AcRhSnO6 in P-31c by DFT (r2SCAN) -> unit-cell volume 261.9 Å³, number of formula units Z 2
SnSi3Ge4 in Pm by GFN1-xTB (tight binding) -> conventional cell volume 192.8 Å³, number of formula units Z 1
Li2PdC2 in P-3m1 by hybrid DFT (HSE06) -> conventional cell volume (5 atoms) 66.15 Å³
Ag2HgGeSe4 in I-42m by AM05 -> unit cell volume (16 atoms) 355.7 Å³
Ni4InSn2Sb in Pmm2 by DFT (PBEsol) -> volume of the conventional unit cell (Z = 1) 127.8 Å³, volume per atom 15.97 Å³
Cs2Ag2GeS4 in Fddd by r²SCAN+rVV10 -> cell volume V 2050 Å³, number of atoms in the cell 72
cubic TaC by DFT (r2SCAN) -> cell volume (8 atoms) 89.16 Å³
Sb3Ga2PAs4 in Imm2 by DFT (PBEsol) -> unit cell volume 534.8 Å³, number of formula units Z 2
MgHfAu4 in C2/m by DFT (r2SCAN) -> unit cell volume 215.6 Å³, number of atoms in the cell 12
Ti3TaCoAl5 in P4mm by PET-OMat-S (machine-learned potential) -> unit cell volume 154.2 Å³, number of formula units Z 1
Ge3Si3N8 in Imm2 by DFT (PBEsol) -> volume of the conventional unit cell (28 atoms) 259.5 Å³
K2CrO2 in P-3m1 by hybrid DFT (HSE06) -> volume of the unit cell 94.59 Å³, number of atoms in the cell 5